Q: What does DFT-PBE give for Bi12SiO20 [I23]?
A: The formation energy from the elements is -1.34 eV/atom.

Task: estimate the DFT-r2SCAN result for tetragonal AgZnGa2 [P4/mmm].
Answer: unscreened free-carrier plasma energy ħω_p 10.06 eV, lowest bare plasma energy over all polarisations 9.58 eV, first (lowest) plasmon energy 13.43 eV, LSPR quality factor −ε′/ε″ (λ = 633 nm) 1.3, opaque-surface solar absorptance α_sol 14 % and visible transmittance T_vis at a film thickness of 10 nm 14 %